Simulation summary

r2SCAN predicts that geikielite (magnesium metatitanate) (R-3, rhombohedral) (temp. 300 K) has a median mean free path (MFP) of heat-conducting phonons of 48 nm, a κ-weighted median phonon speed of 4.7 km s⁻¹ and a τ_median of heat-conducting phonons of 8.2 ps.